Calculated properties

## trigonal TbTmGeCl2 (P3m1)
r2SCAN+rVV10 shifted to the HSE06 gap results
refractive index at 589 nm (across c): 2.18
refractive index at 589 nm (along c): 3.15

## SiGe(110) [F-43m]/Ga2AsP(100) [P-4m2] [zincblende (110)] stack
r2SCAN+rVV10 with dielectric-dependent hybrid r2SCAN band edges results
remark: not checked against measurements
valence offset (film less substrate): 0.53 eV
conduction offset (film less substrate): -0.30 eV

## Ca2SiSe4 (Ama2)
r2SCAN+rVV10 results
highest phonon frequency: 447 cm-1
highest longitudinal phonon frequency at gamma: 444 cm-1
mean phonon frequency: 174 cm-1
Debye temperature of the mean phonon frequency: 334 K
widest phonon gap: 138 cm-1
zero point energy: 32.4 meV/atom

## Cu2LaYS4 (I-4m2)
DFT-PBEsol results
lowest optical phonon at the zone centre (negative if imaginary): -143.8 cm⁻¹

## rhombohedral Ba2AgAs (R-3m)
r2SCAN+rVV10 results
energy above hull: 148 meV/atom
cohesive energy: 3.47 eV/atom
density: 4.87 g/cm³

## orthorhombic Mn3Ni (Pmmn)
DFT-r2SCAN results
largest spin moment within a sphere: 3.64 μB

## orthorhombic HfSiTe4 (Cmc21)
r2SCAN+rVV10 results
gap slope with pressure: -82.2 meV/GPa
computed gap slope with log volume: 2.21 eV
computed least direct gap slope with log volume: 2.99 eV
hydrostatic bulk modulus: 26.8 GPa

## Mg3Rh2PdIn3 (P-62m)
DFT-r2SCAN results
wavelength (dip in reflectance): 470 nm
reflectance (dip in reflectance): 42 %